Computed values

When Al6MnTa6 (R-3m, No. 166) is calculated with r2SCAN, the elastic constant (C11) is 338 GPa, the elastic constant (C12) is 88.9 GPa, the elastic constant (C13) is 90.2 GPa, the elastic constant (C33) is 340 GPa, the elastic constant (C44) is 102 GPa and the elastic constant (C14) is 0.5 GPa.